Calculated properties

Compound & Symmetry & Case & Functional & Remark & Result \\
\hline
CuGa$_{2}$ on a 4H-SiC(000$\bar{1}$) substrate & - & - & r2SCAN with HSE06 band edges & this method failed its lab check & n-SBH 1.98 eV; p-SBH 1.16 eV \\
ZnIn2GeN4 & I-42m & - & r²SCAN & doubtful & c-axis lattice thermal conductivity at 300 K 39.45 W m-1 K-1 \\
(11$\bar{2}$0) CdInAsS surface & R3m, #160 & CdInAsS termination above CdInAsS, from the bulk band edges & HSE & - & CBM depth below vacuum 4.55 eV \\
palladium(II) selenide & P4$_2$/mbc & Ho incorporated on the Pd sublattice, 8g (0.11, 0.61, 0.25) & HSE & further charges may be stable; 4f levels left out & (+1/0) defect level above the top of the valence band 0.91 eV; (+1/0) defect level below the bottom of the conduction band 0.01 eV \\
LaCuAl & P$\bar{6}$2m, #189 & - & r²SCAN & - & theoretical band gap 0.00 eV \\
CrRu$_{3}$ & P6$_{3}$/mmc, #194 & - & r²SCAN & - & DOS(E$_{F}$) 0.76 per eV per atom \\
Co2Nb3Ge4 & C2/m & on the lattice of Co2Hf3Ge4 & r²SCAN & - & total magnetic moment per atom 0.18 μB per atom \\
Mn$_{5}$V$_{4}$O$_{12}$ & C2/c, #15 & - & r2SCAN+U & - & theoretical band gap 0.66 eV \\
americium phosphide & Fm$\bar{3}$m, #225 & - & r²SCAN & - & total magnetic moment per atom 3.00 μB per atom \\
chalcopyrite CuGaS2 & I-42d & - & r²SCAN & - & mean onsite force constant of the copper atoms 66 N/m; mean onsite force constant of the gallium atoms 177 N/m; mean onsite force constant of the sulfur atoms 168 N/m \\
Pb$_{8}$MnSi$_{6}$O$_{21}$ & R$\bar{3}$c, #167 & - & r2SCAN+U shifted to the HSE06 gap & - & direct absorption edge (α = 1 μm⁻¹) 4.51 eV; theoretical absorption edge offset above E$_{g}$ 0.74 eV; direct absorption edge (α = 10 μm⁻¹) 5.20 eV; absorption coefficient at 589 nm from direct transitions 0.00 per μm; ideal solar cell efficiency for a 0.5 μm thick absorber with direct absorption only 0.0 % \\
film of orthorhombic Sc$_{2}$S$_{3}$(001) on rock-salt MgO(100) & - & - & r2SCAN+rVV10 & - & W$_{sep}$ 0.64 J/m2; d$_{min}$ (film–substrate) 2.13 Å; potential step due to the interface dipole 1.63 eV \\